Calculated properties

CaPt2Si2 (#139) / r²SCAN / N_3d(EF) of Ca in states/(eV·Ca atom) 0.36 / N_5d(EF) of Pt in states/(eV·Pt atom) 0.22 / N_3p(EF) of Si in states/(eV·Si atom) 0.35
Ta3AuZn2 (#123) / PBEsol / bulk modulus K 187 GPa
rocksalt EuS / PET-OMATPES (a learned potential that was trained on r2SCAN), at its own relaxed structure and not DFT's / E_form -2.48 eV atom⁻¹ [experiment: formation enthalpy = -451.9 kJ/mol (cubic, 298 K)]
SrPd3Ag2 (#191) / r²SCAN / CIELAB lightness L* 79 / a* value 1 / CIELAB b* (+ yellow, − blue) 2 / C* 2
8H-SiC, Mn substitutional on Si (site 2 of 4), doped with 12.5% manganese / MN15-L / theoretical energy gap between occupied and unoccupied states 0.000 eV
C8H12MnN2O4S (#26) / r2SCAN+rVV10 / largest on-site spin moment (sphere-integrated) 4.19 Bohr magnetons / energy change from the most favourable altermagnetic order to the most favourable competing order -0.8 meV per magnetic atom
ZnBe3O4 (#121), valence-band holes / HSE06+SOC / Seebeck coefficient α for a doping density of 1e+18/cm³ at 300 K 656 μV/K / Seebeck coefficient α for a doping density of 1e+19/cm³ at 300 K 459 μV/K / Seebeck coefficient α for a doping density of 1e+20/cm³ at 300 K 265 μV/K / Seebeck coefficient α for a doping density of 1e+21/cm³ at 300 K 106 μV/K
La2NiGaO6 (P21/c) / r2SCAN+U / energy above the convex hull 27 meV per atom / ρ 7.14 g cm⁻³
CaIn3 (#194) / r²SCAN / Im ε_inter at ħω = 3 eV 7.9 / Im ε_inter at ħω = 5 eV 3.9
AuSnSb2 (#65), pressure: 0.5 GPa / PBEsol (remark: doubtful) / mean density of states in a window of roughly ±0.2 eV centred on EF 0.454 states/eV per atom
bixbyite Dy2O3, neutral missing Dy atom, Wyckoff position 24d at (0.28, 0, 0.25), in the Dy-rich limit / r²SCAN / energy of formation with atoms fixed at their unrelaxed positions 15.81 eV / ΔM_tot (excluding 4f moments) 1 Bohr magnetons
CaZrSiGeO7 (#1), -0.8% (001) biaxial strain / HSEsol / theoretical lowest direct band-gap energy E_dir 6.406 eV
Be4GeSiSe4 (R3m), temperature: 300, mass of: Si, mass: 20.0 / Boltzmann equation in r2SCAN, with Si's mass set to 20 / orientation-averaged phonon thermal conductivity at 300 K from the Boltzmann transport equation using r²SCAN and a modified mass for one element 53.60 W/mK / phonon thermal conductivity κph in the highest-κ direction at 300 K, from the Boltzmann equation with r2SCAN and a modified mass for one element 58.53 W/mK / r2SCAN BTE phonon thermal conductivity κph in the direction of poorest heat conduction at 300 K, with one element assigned a different mass 43.75 W/mK / ratio of κph along the most conductive direction to that along the least conductive at 300 K with one element assigned a different mass (Boltzmann transport, r²SCAN meta-GGA) 1.34 / orientationally averaged lattice thermal conductivity κl at 300 K with monoisotopic elements and mass substitution on one species (Peierls–Boltzmann equation, r2SCAN) 81.66 W/mK / average phonon linewidth-to-frequency ratio at 300 K from the r2SCAN Boltzmann transport equation with the mass of one element modified 0.32 %
Ba2Sr6Pt (#225) / r²SCAN / G 6.6 GPa / elastic modulus 16.8 GPa / Poisson ratio (ν) 0.27 / ρ 3.49 g cm⁻³ / bulk modulus −V(∂P/∂V) 12.1 GPa / universal anisotropy index (5G_V/GR + KV/KR − 6) 1.4
Nb5Fe (#123) / r²SCAN / mean density of states in a window of roughly ±0.4 eV centred on EF 1.017 states/eV per atom / spin polarization P close to the Fermi level 5.35 % / maximum local spin moment 2.091 Bohr magnetons
orthorhombic AgGaS2, S-on-Ga antisite defect, at the allowed chemical potentials that minimize its formation energy / r2SCAN with HSE06 band edges / energy of formation for net charge +1 with the electron chemical potential at the VBM 1.53 eV / energy of formation for net charge 0 with the electron chemical potential at the VBM 2.20 eV / energy of formation for net charge -1 with the electron chemical potential at the VBM 3.29 eV / energy of formation for net charge -2 with the electron chemical potential at the VBM 5.49 eV / energy of formation for net charge -3 with the electron chemical potential at the VBM 7.85 eV
film of cubic FeCo(110) on hexagonal silver cobalt oxide (10-10) / r2SCAN+rVV10 (remark: this method failed a lab check: work of separation) / interfacial work of separation 2.41 J m-2
Nb2PdSe4S2 (#12) / r2SCAN+rVV10 / zz component of the Nb electric-field-gradient tensor in its principal axis system 5.01 ×10²¹ V/m² / electric field gradient asymmetry η at the niobium nucleus 0.67 / absolute value of eQV_zz/h at the niobium nucleus 38.8 MHz / position of the highest-frequency peak in the niobium NQR spectrum 6.22 MHz / zz component of the S electric-field-gradient tensor in its principal axis system 6.04 ×10²¹ V/m² / electric field gradient asymmetry η at the sulfur nucleus 0.04
MgZr3N (#47), -2.4% uniaxial deformation along [100] / LDA / mean density of states in a window of roughly ±0.2 eV centred on EF 0.669 states/eV per atom
LaNiAl (#62) / r²SCAN / CIELAB lightness L* 78 / a* value 2 / CIELAB b* (+ yellow, − blue) -2 / C* 3
SnSiSe3 (#14), F substitutional on Se, Wyck. 4e, frac. coords 0.51 0.72 0.81, defect's lowest-energy growth limit / r2SCAN+rVV10 with HSE06 band edges / energy of formation for net charge +1 with the electron chemical potential at the VBM 0.06 eV / energy of formation for net charge -1 with the electron chemical potential at the VBM 2.15 eV
NiSiO3 (C2/c), at 600 K / r2SCAN+U / Λ_median of heat-carrying phonons 5.2 nm / v_median of heat-carrying phonons 3.4 km s⁻¹ / thermal-conductivity-weighted median phonon lifetime 1.6 ps
CuSnCl3 (R-3c) / rev-vdW-DF2 / theoretical VBM–CBM gap 1.94 eV
In4AlSb5 (#82), Cd substitutional on Al, substitution level 1/4 / HSE06 (remark: doubtful: it includes the strain energy of another functional's geometry) / substitution energy 0.85 eV
MgPdAu6 (I4/mmm) / LDA / mean density of states in a window of roughly ±0.2 eV centred on EF 0.310 states/eV per atom
BaMgAu2In (I-4m2) / r²SCAN / shortest Au–In distance 2.82 Å / shortest Mg–Au distance 2.82 Å / shortest Ba–Au distance 3.52 Å
Na3TiV3O8 (#12) / r2SCAN+U / theoretical lowest direct bandgap 1.34 eV
Mg4TaPd5 (#123) / r²SCAN / Bader partial charge averaged over Mg sites 1.57 e / Bader partial charge averaged over Ta sites 1.09 e / Bader partial charge averaged over Pd sites -1.48 e
Ti4GeN3 (#194) / r2SCAN+rVV10 / E_form -1.69 eV atom⁻¹
C15 YFe2 (#227), (100) facet, 2 Fe termination above Y / r²SCAN / electron work function 3.56 eV
SrGaAsO (#186) / r²SCAN / vibrational Helmholtz free energy at 50 K 40 meV per atom / vibrational Helmholtz free energy at 100 K 37 meV per atom / vibrational Helmholtz free energy at 200 K 20 meV per atom / vibrational Helmholtz free energy at 298 K -6 meV per atom / vibrational Helmholtz free energy at 600 K -129 meV per atom / vibrational Helmholtz free energy at 1000 K -349 meV per atom
NaIn3P2Te2 (#115), -3% (001) biaxial strain / r²SCAN / cell volume per atom 30.4 Å3/atom